[r²SCAN] CaNi4Zn (F-43m, #216): calcium 3d density of states at the Fermi energy per eV per calcium atom = 0.43, nickel 3d density of states at the Fermi energy per eV per nickel atom = 1.19, zinc 3d density of states at the Fermi energy per eV per zinc atom = 0.004
[r²SCAN] Ge2Mn13 (P-1, #2): elastic constant C45 = -10.4 GPa, elastic constant C46 = -7.7 GPa, elastic constant C56 = -8.8 GPa
[r²SCAN] MgNi (P63/mmc, #194): volume-normalised absorption cross-section of a small spherical particle in water over 400–700 nm = 21 μm²/μm³, volume-normalised absorption cross-section of a small spherical particle in water over 700–1350 nm = 4.7 μm²/μm³
[the study of doping limits (r²SCAN, against HSE06's band edges)] NP3Sr6 (R-3, #148): E_C − E_F at the n-type doping limit = -0.79 eV, p-type Fermi level limit above E_v = 0.82 eV
[DSH] CaSc2TiO6 (R-3): theoretical smallest valence-to-conduction band gap at the same k-point = 7.119 eV
[GW (G0W0@r²SCAN)] La2O11Ti4 (C2/c, #15): theoretical direct gap E_g^dir = 5.26 eV, renormalisation factor Z at the valence-band maximum = 0.75, CBM quasiparticle weight Z = 0.74, theoretical energy gap including spin-orbit interaction = 5.22 eV, theoretical minimum direct band gap with spin-orbit coupling = 5.26 eV
[MACE-MPA-0 (machine-learned potential)] OSb3Te3 (P63/m, #176): lowest optical phonon frequency at Γ (imaginary shown as negative) = -25.28 cm⁻¹
[r²SCAN+DMFT at 600 K with a fixed double counting, paramagnetic] CoFe6IrPt (P-3m1, #164), double counting: fixed, bands: r2scan, kelvin: 600: DMFT gap in the paramagnetic phase = 0.0 eV, DMFT long-time local moment along one axis in the paramagnetic state, maximum over sites = 2.47 μB, largest single-axis instantaneous local moment from dynamical mean-field theory = 2.73 μB
[r²SCAN+rVV10] P63mc ZnO (10-10) with a Pnma TiSi (210) overlayer (remark: this method failed a lab check: work of separation): work of separation = 1.85 J/m2
[r²SCAN] Ge2NiPt (Pmc21, #26): product of resistivity and electron mean free path along the least favourable axis = 27.3 ×10⁻¹⁶ Ω m²
[r²SCAN] Hf3Si (100) surface (I4/mmm, #139), 4.1 Å thin film: γ_surf = 1.7 J/m2
[HSE06] C5H8N2S (Cmcm, #63): theoretical direct gap E_g^dir = 4.13 eV, theoretical energy gap including spin-orbit interaction = 4.13 eV
[PBEsol, with HSE06's band energies] chalcopyrite As2BeSn: hole transport lifetime τ_tr = 140 fs, hole mobility μ_h along the tetragonal, trigonal or hexagonal c axis = 530 cm²/(V s), hole mobility μ_h along the most favorable axis, calculated with full matrix elements = 810 cm²/(V s), p-type Seebeck coefficient magnitude predicted by that model for 10¹⁸ carriers/cm³ = 320 uV/K, valence-band DOS mass m*_DOS based on HSE06 band energies = 0.30 m0, μ_n in the basal plane of a hexagonal, trigonal or tetragonal structure = 470 cm²/(V s)
[HSE06] Br6CrCs3 (P21/c, #14): largest magnitude of the magnetisation integrated over one Cr-centred atomic sphere = 2.93 μB
[r²SCAN+U] Na3Mg2NpO6 (C2/m): magnitude of m_s(Np) with SOC = 1.71 μB, net spin moment with SOC = 1.88 μB per formula unit
[r²SCAN+rVV10] C14H12N2O4SZn (P-1, #2): Zn-site V_zz = 3.98 ×10²¹ V/m², EFG asymmetry (Zn) = 0.85, absolute value of eQV_zz/h at the zinc nucleus = 11.7 MHz, highest ν_NQR(Zn) = 3.18 MHz, S-site V_zz = -3.75 ×10²¹ V/m², EFG asymmetry (S) = 0.90
[r²SCAN] BiO4Pd2 (P-1, #2): net magnetization = 0.0 μB/atom
[r²SCAN] Sr2MgPt4Sn3 (P-4m2): average partial charge on strontium by Bader partitioning = 1.45 e, average partial charge on magnesium by Bader partitioning = 1.54 e, average partial charge on platinum by Bader partitioning = -1.45 e, average partial charge on tin by Bader partitioning = 0.46 e
[r²SCAN] Mg2Rh2Ti (Cmmm, #65) (remark: elastically unstable): elastic constant C44 = -79.5 GPa, elastic constant C55 = 51.5 GPa, elastic constant C66 = 48.1 GPa
[WC] CsF6Fe (R-3, #148) (remark: doubtful): average electron effective mass = 5.40 m0
[r²SCAN+rVV10] Cd2MgTe3 (Cmc21, #36): net magnetization = 0.0 μB/atom
[r²SCAN, from the Fermi surface] As2LaNi2 (I4/mmm, #139): mean plasma frequency = 4.25 eV
[r²SCAN] AlS8W4 (F-43m, #216): Al-site V_zz = 0.00 ×10²¹ V/m², W-site V_zz = 0.96 ×10²¹ V/m², EFG asymmetry (W) = 0.00
[r²SCAN] Ir3Ti4W (I4/mmm, #139): energy below which phonons contribute half of the electrical resistivity at 77 K = 12 meV
[r²SCAN+rVV10] Cmc21 BaMgF4 (010) with an I4/mcm Mo5Si3 (110) overlayer (remark: this method failed a lab check: work of separation): work of separation = 0.524 J/m2
[r²SCAN+U+rVV10] Cl9InTl3V2 (C2/m, #12): net magnetization = 0.0 μB/atom
[HSE06] Na10Sn12Yb (I-43m, #217): theoretical direct gap E_g^dir = 1.09 eV, theoretical energy gap including spin-orbit interaction = 1.03 eV, theoretical minimum direct band gap with spin-orbit coupling = 1.05 eV
[r²SCAN] BaIr2Sn2 (P4/nmm): elastic constant C11 = 150 GPa, elastic constant C12 = 81.8 GPa, elastic constant C13 = 85.2 GPa, elastic constant C33 = 141 GPa, elastic constant C44 = 41.5 GPa, elastic constant C66 = 35.7 GPa
[r²SCAN+rVV10 with HSE06 band edges] Pt3Rb2S4 (Fmmm, #69), H(i): full width at half maximum of the emission band at 300 K for hole capture at charge 0 = 0.36 eV
[GGA-PBEsol] MnS6Y2Zr (R3, #146), FM configuration: volume = 22 Å^3/atom
[r²SCAN] Fe2PtSc8 (C2/m, #12): D(E_F) = 0.81 per eV per atom
[r²SCAN] LaTi2Zn4 (I4/mmm, #139): formation energy per atom = -0.3 eV atom⁻¹